- amorphous Al2O3, Os on Al's site, mean over sites, Fermi level at the valence band's top, against hcp Os and fcc Al: r2SCAN (remark: the same calculation in HSE06 failed its lab check; a learned potential made the glass) formation energy (charge +3) 5.64 eV, formation energy (charge +2) 5.44 eV, formation energy (charge +1) 6.45 eV, formation energy (charge 0) 8.55 eV, formation energy (charge -1) 11.51 eV
- a-Hf<sub>16.67</sub>Si<sub>16.67</sub>O<sub>66.67</sub>, B<sub>i</sub>, site-averaged, E<sub>F</sub> at the VBM, referenced to α-rhombohedral B: r2SCAN (remark: the same calculation in HSE06 failed its lab check; a learned potential made the glass) formation energy (charge +3) -6.30 eV, formation energy (charge +2) -3.06 eV, formation energy (charge +1) -1.15 eV
- amorphous Al3O3N, Cl on N's site, mean over sites, Fermi level at the valence band's top, against Cl2 molecules and N2 molecules: HSE06 (remark: this method failed its lab check in oxides; a learned potential made the glass) formation energy (charge +2) -3.58 eV